r2SCAN run on Ga2Ru2Sc (space group P4/mbm) finished: Im ε_inter at ħω = 0.5 eV = 29, Im ε_inter at ħω = 0.75 eV = 33, Im ε_inter at ħω = 1 eV = 45, Im ε_inter at ħω = 1.25 eV = 32, Im ε_inter at ħω = 1.5 eV = 29, Im ε_inter at ħω = 2 eV = 24
r2SCAN+rVV10 run on Ag2SbSe4Sn (space group I4/mmm) finished: principal EFG component Vzz at the Ag site = 0.97 ×10²¹ V/m², asymmetry parameter of the electric field gradient at Ag = 0.00, principal EFG component Vzz at the Sn site = -3.26 ×10²¹ V/m², asymmetry parameter of the electric field gradient at Sn = 0.00, principal EFG component Vzz at the Sb site = -2.48 ×10²¹ V/m², asymmetry parameter of the electric field gradient at Sb = 0.00
HSE06 run on AcO6PuY (space group P-31c) finished: computed minimum direct band gap = 2.63 eV
r2SCAN+SOC run on AgCu4Ir (space group P3m1), +3% uniaxial strain along [11-20] (remark: doubtful: the average over energy may be far from the value at the Fermi level itself, and can even change the other way) finished: DOS near EF (about ±0.2 eV) = 0.469 states/eV per atom
r2SCAN run on Mg2ScNbO6 (space group R3), at 600 K finished: frequency ω at which the normalized cumulative κL of 100 nm grains reaches 50% = 102 1/cm, frequency ω at which the normalized cumulative κL of 100 nm grains reaches 90% = 263 1/cm
r2SCAN run on GdNiZn (space group P-62m) finished: Gd 5d electron count per atom (filled states) = 2.6, occupied Gd 5d band centre relative to EF = -2.22 eV, Gd 4f electron count per atom (filled states) = 7.1, occupied Gd 4f band centre relative to EF = -4.96 eV, Ni 3d electron count per atom (filled states) = 8.9, occupied Ni 3d band centre relative to EF = -1.79 eV
r2SCAN run on D022 Al3Ta, at 600 K finished: median mean free path of heat-carrying phonons = 17 nm, median heat-carrier speed = 3.6 km/s, median heat-carrier lifetime = 6.0 ps
r2SCAN run on ordered Mg0.5Zn0.5S (space group Cm) finished: elastic modulus c11 = 108 GPa, elastic modulus c12 = 45.0 GPa, elastic modulus c13 = 51.3 GPa, elastic modulus c22 = 106 GPa, elastic modulus c23 = 51.4 GPa, elastic modulus c33 = 103 GPa